Computed values

formula & space group & method & result \\
\hline
TaPdZn2 & P4/mmm & OFR2 & energy of formation -0.2 eV/atom \\
tetragonal Ba$_{5}$Y$_{8}$Ni$_{4}$O$_{21}$ & I4/m, No. 87 & r2SCAN+U & effective density of valence states at 300 K 1.4e+20 per cm³; distance to the next valence band of its spin 0.01 eV; distance to the valence top of the other spin 0.05 eV \\